{"formula": "Ca₃Ge₂P₄", "sg": "P2₁/c", "xc": "r²SCAN", "electronic permittivity": 9.20, "ionic permittivity": 6.55, "refractive index": 3.03, "birefringence": 0.215, "reflectance below the gap": 0.254, "electronic polarisability [Å³ per formula unit]": 35.7}
{"formula": "Zr₈TeSe₂S", "sg": "P2/m", "case": "superlattice, 2/2 stacking", "xc": "r²SCAN", "volume [Å³ per atom]": 22}